Computed values

formula, space group, expt., method, result
Sc2NiRu, P4/mmm, -, r²SCAN, hull distance 0.0 meV per atom; cohesive energy E_c 5.34 eV atom⁻¹; DOS at E_F 0.34 per eV per atom; bare Sommerfeld coefficient 3.16 mJ/(mol K²); mass density 6.50 g cm⁻³
BaIrAgIn2, P4/mmm, -, r²SCAN, hull distance 102 meV per atom; cohesive energy E_c 3.67 eV atom⁻¹; DOS at E_F 0.34 per eV per atom; bare Sommerfeld coefficient 4.05 mJ/(mol K²); mass density 7.88 g cm⁻³; E_form (SOC) -0.301 eV atom⁻¹
BaCo2GeP, I4mm, -, r²SCAN, hull distance 15 meV per atom; cohesive energy E_c 4.35 eV atom⁻¹; DOS at E_F 0.41 per eV per atom; bare Sommerfeld coefficient 4.85 mJ/(mol K²); mass density 6.41 g cm⁻³
La2NiC4, Ibam, -, r²SCAN, hull distance 68 meV per atom; cohesive energy E_c 6.41 eV atom⁻¹; DOS at E_F 0.26 per eV per atom; bare Sommerfeld coefficient 4.27 mJ/(mol K²); mass density 5.98 g cm⁻³
Tl2HgPtBr6, Fm-3m, -, r2SCAN+rVV10, hull distance 104 meV per atom; cohesive energy E_c 2.62 eV atom⁻¹; DOS at E_F 0.08 per eV per atom; bare Sommerfeld coefficient 1.9 mJ/(mol K²); mass density 6.95 g cm⁻³; E_form (SOC) -0.523 eV atom⁻¹
CaCuZn, Imm2, -, r²SCAN, hull distance 18 meV per atom; cohesive energy E_c 2.69 eV atom⁻¹; DOS at E_F 0.51 per eV per atom; bare Sommerfeld coefficient 3.57 mJ/(mol K²); mass density 4.82 g cm⁻³
Np2Au3Al4Si2, Cmmm, -, r²SCAN, hull distance 0.0 meV per atom; cohesive energy E_c 4.52 eV atom⁻¹; DOS at E_F 0.36 per eV per atom; bare Sommerfeld coefficient 9.2 mJ/(mol K²); mass density 9.53 g cm⁻³; E_form (SOC) -0.639 eV atom⁻¹
Th2C2Se, C2/c, -, r²SCAN, hull distance 0.0 meV per atom; cohesive energy E_c 7.04 eV atom⁻¹; DOS at E_F 0.31 per eV per atom; bare Sommerfeld coefficient 3.65 mJ/(mol K²); mass density 9.36 g cm⁻³; E_form (SOC) -1.103 eV atom⁻¹
YPtCuGe2, I-4m2, -, r²SCAN, hull distance 18 meV per atom; cohesive energy E_c 5.02 eV atom⁻¹; DOS at E_F 0.33 per eV per atom; bare Sommerfeld coefficient 3.90 mJ/(mol K²); mass density 9.33 g cm⁻³; E_form (SOC) -0.723 eV atom⁻¹
MgPd6Si4, P-6m2, -, r²SCAN, hull distance 15 meV per atom; cohesive energy E_c 4.70 eV atom⁻¹; DOS at E_F 0.29 per eV per atom; bare Sommerfeld coefficient 7.6 mJ/(mol K²); mass density 7.84 g cm⁻³
IrInGa2, Cmcm, -, r²SCAN, hull distance 29 meV per atom; cohesive energy E_c 4.15 eV atom⁻¹; DOS at E_F 0.29 per eV per atom; bare Sommerfeld coefficient 2.76 mJ/(mol K²); mass density 10.55 g cm⁻³; E_form (SOC) -0.344 eV atom⁻¹
Ti2ReHg, P4/mmm, -, r²SCAN, hull distance 0.0 meV per atom; cohesive energy E_c 4.67 eV atom⁻¹; DOS at E_F 0.67 per eV per atom; bare Sommerfeld coefficient 6.36 mJ/(mol K²); mass density 11.99 g cm⁻³; E_form (SOC) -0.346 eV atom⁻¹
La6Si2Bi, Immm, -, r²SCAN, hull distance 47 meV per atom; cohesive energy E_c 4.58 eV atom⁻¹; DOS at E_F 0.71 per eV per atom; bare Sommerfeld coefficient 15.03 mJ/(mol K²); mass density 6.46 g cm⁻³; E_form (SOC) -0.662 eV atom⁻¹
Mg4Pt7Ga6, Im-3m, -, r²SCAN, hull distance 3 meV per atom; cohesive energy E_c 4.51 eV atom⁻¹; DOS at E_F 0.34 per eV per atom; bare Sommerfeld coefficient 13.6 mJ/(mol K²); mass density 11.38 g cm⁻³; E_form (SOC) -0.748 eV atom⁻¹
CoPtRuO6, P-31c, -, r2SCAN+U, hull distance 88 meV per atom; DOS at E_F 0.48 per eV per atom; bare Sommerfeld coefficient 10.26 mJ/(mol K²); mass density 7.80 g cm⁻³; E_form (SOC) -0.956 eV atom⁻¹
CaMgAuIn, Cmc2_1, -, r²SCAN, hull distance 4 meV per atom; cohesive energy E_c 3.04 eV atom⁻¹; DOS at E_F 0.41 per eV per atom; bare Sommerfeld coefficient 3.84 mJ/(mol K²); mass density 6.67 g cm⁻³; E_form (SOC) -0.653 eV atom⁻¹
Sc3AlC3, Pmma, -, r²SCAN, hull distance 66 meV per atom; cohesive energy E_c 6.06 eV atom⁻¹; DOS at E_F 0.26 per eV per atom; bare Sommerfeld coefficient 4.34 mJ/(mol K²); mass density 3.20 g cm⁻³
Na4FeRhO6, C2, -, r2SCAN+U, hull distance 15 meV per atom; DOS at E_F 0.17 per eV per atom; bare Sommerfeld coefficient 4.7 mJ/(mol K²); mass density 4.36 g cm⁻³
CuInS2, R3m, "CuInS2 (chalcopyrite, I-42d): density = 4.75 g/cm³", r²SCAN, hull distance 73 meV per atom; cohesive energy E_c 3.62 eV atom⁻¹; DOS at E_F 0.09 per eV per atom; bare Sommerfeld coefficient 0.84 mJ/(mol K²); mass density 4.74 g cm⁻³
Ba3Pd3In, Cmcm, -, r²SCAN, hull distance 36 meV per atom; cohesive energy E_c 3.57 eV atom⁻¹; DOS at E_F 0.72 per eV per atom; bare Sommerfeld coefficient 11.83 mJ/(mol K²); mass density 6.84 g cm⁻³
CaNi5As3, Cmcm, -, r²SCAN, hull distance 0.0 meV per atom; cohesive energy E_c 4.31 eV atom⁻¹; DOS at E_F 0.48 per eV per atom; bare Sommerfeld coefficient 10.26 mJ/(mol K²); mass density 7.11 g cm⁻³
La6Ga5Al, Immm, -, r²SCAN, hull distance 74 meV per atom; cohesive energy E_c 4.03 eV atom⁻¹; DOS at E_F 0.40 per eV per atom; bare Sommerfeld coefficient 11.3 mJ/(mol K²); mass density 6.19 g cm⁻³
Sc3Co2Pt, P4/mmm, -, r²SCAN, hull distance 13 meV per atom; cohesive energy E_c 5.20 eV atom⁻¹; DOS at E_F 0.34 per eV per atom; bare Sommerfeld coefficient 4.80 mJ/(mol K²); mass density 7.60 g cm⁻³; E_form (SOC) -0.658 eV atom⁻¹
RhTh4Te2Se, P2/m, -, r2SCAN+rVV10, hull distance 0.0 meV per atom; cohesive energy E_c 6.20 eV atom⁻¹; DOS at E_F 0.63 per eV per atom; bare Sommerfeld coefficient 11.92 mJ/(mol K²); mass density 9.78 g cm⁻³; E_form (SOC) -1.325 eV atom⁻¹